Computed values

* Mn2OSe (I-42d, #122): BEEF-vdW unit cell volume (Z = 4) 288.0 Å³, volume per atom 18.00 Å³
* Li3V2CrO6 (C2/m, #12): PBE+U unit-cell volume 224.2 Å³, number of atoms in the cell 24